Computed values

compound & space group & system & method & remark & result \\
\hline
In5As3S3 & #25 & hole transport & HSE06 + spin-orbit coupling & - & thermopower at 300 K for a doping level of 1e+18 cm⁻³ 434 uV/K; thermopower at 300 K for a doping level of 1e+19 cm⁻³ 236 uV/K; thermopower at 300 K for a doping level of 1e+20 cm⁻³ 65 uV/K \\
low clinoenstatite magnesium metasilicate & - & hole transport & r²SCAN + spin-orbit coupling & The holes are so heavy that they may hop rather than move in bands, which the calculation assumes & thermopower at 300 K for a doping level of 1e+18 cm⁻³ 706 uV/K; thermopower at 300 K for a doping level of 1e+19 cm⁻³ 508 uV/K; thermopower at 300 K for a doping level of 1e+20 cm⁻³ 311 uV/K; thermopower at 300 K for a doping level of 1e+21 cm⁻³ 124 uV/K \\
Ag2HgGeTeS3 & #8 & n-type carriers & r²SCAN + spin-orbit coupling & The undoped crystal's own electrons and holes change the coefficient by 10 μV/K or more up to 10¹⁸ per cm³ at 600 K and up to 10¹⁹ at 900 K, and the second set's often at heavier doping and lower temperature too. Those values hang on the gap, and on giving electrons and holes the same relaxation time. r2SCAN usually makes a gap too narrow. HSE06 gives these bands a gap of 0.80 eV & thermopower at 300 K for a doping level of 1e+18 cm⁻³ -228 uV/K; thermopower at 300 K for a doping level of 1e+19 cm⁻³ -82 uV/K; thermopower at 300 K for a doping level of 1e+20 cm⁻³ -27 uV/K \\
P2TeO6F2 & #147 & n-type carriers & r²SCAN + spin-orbit coupling & The electrons are so heavy that they may hop rather than move in bands, which the calculation assumes & thermopower at 300 K for a doping level of 1e+18 cm⁻³ -716 uV/K; thermopower at 300 K for a doping level of 1e+19 cm⁻³ -518 uV/K; thermopower at 300 K for a doping level of 1e+20 cm⁻³ -321 uV/K; thermopower at 300 K for a doping level of 1e+21 cm⁻³ -135 uV/K \\